First-principles data

[PET-OMat-S (machine-learned potential)] Hf2Ti2VSi3 (space group Pm): unit cell volume (8 atoms) = 132.3 Å³